r2SCAN meta-GGA run on CaCu2GaGe (calcium copper gallium germanide) (space group Imm2), neutral Ge vacancy, periodic cell with 25 atoms finished: average outward breathing displacement of the defect's nearest neighbours = -0.143 Å, maximum atomic displacement in the host lattice = 0.383 Å
r2SCAN meta-GGA run on Fe2Ge3 (iron germanide) (space group P-4c2), neutral Fe vacancy (site 2 of 3), periodic cell with 40 atoms finished: average outward breathing displacement of the defect's nearest neighbours = -0.020 Å, maximum atomic displacement in the host lattice = 0.178 Å
r2SCAN meta-GGA run on WRu3Ge4 (tungsten ruthenium germanide) (space group R3), neutral Ru vacancy, periodic cell with 32 atoms finished: average outward breathing displacement of the defect's nearest neighbours = -0.053 Å, maximum atomic displacement in the host lattice = 0.218 Å
r2SCAN meta-GGA run on Ba5SbP2 (space group Fmmm), neutral P vacancy, periodic cell with 32 atoms finished: average outward breathing displacement of the defect's nearest neighbours = 0.096 Å, maximum atomic displacement in the host lattice = 0.153 Å